At the r2SCAN level, Sn(PO4)F (Pnma) shows a total spin moment of 0.00 μB/formula unit.